BEEF-vdW predicts that V7Cu in Im-3m, cubic has a volume of 13.3 Å³/atom.
DFT-HSE06 predicts that an interstitial hydrogen atom paired with an interstitial hydrogen atom in 2H-MoS2 has a net spin moment (charge 0) of 0 μB.
SevenNet-0 (machine-learned potential) gives InGeSbTe3 in P3m1, trigonal a bulk modulus of 31 GPa.
DFT-r2SCAN predicts that Co3Ni in C2/m has an elastic constant (C46) of 45.8 GPa.
rVV10+U gives a two-dimensional (2D) nanosheet of NpSeO5 in P21/m, monoclinic (2 monolayers) a net magnetic moment of 0.14 μB/atom.
r2SCAN+rVV10 gives Ba2OTe in Cmcm, orthorhombic a bulk modulus of 38 GPa.
DFT-r2SCAN predicts that ScWMn4 in F-43m has a states at the Fermi level of 0.94 per eV per atom.
DFT-r2SCAN predicts that Ba2Pd4AlSn in P-3m1, trigonal has an elastic constant (C11) of 112 GPa, an elastic constant (C12) of 56.5 GPa, an elastic constant (C13) of 32.1 GPa, an elastic constant (C33) of 80.0 GPa, an elastic constant (C44) of 13.5 GPa and an elastic constant (C14) of -0.6 GPa.
DFT-r2SCAN predicts that Na2CuAs in Cmcm (-1% uniaxial strain along [001]) has an energy relative to the unstrained cell of 0.344 meV/atom and a uniaxial stress, positive in tension of -0.539 GPa.
r2SCAN+U predicts that SrAg2MnV2O8 in C2/c, monoclinic (remark: the magnetic order is undecided) has a largest atomic moment of 4.16 μB, a magnetisation of 0.31 T and a lead of parallel spins over the best other order of 0.0 meV per magnetic atom.
r2SCAN+rVV10 predicts that the (111) NbCu3Po4 surface in P-43m, cubic (remark: may be polar) has a surface energy of 0.68 J/m2.
DFT-r2SCAN gives MoCo2 in Cmcm (at 20 GPa) a lowest optical phonon at the zone centre (negative if imaginary) of 135.8 cm⁻¹.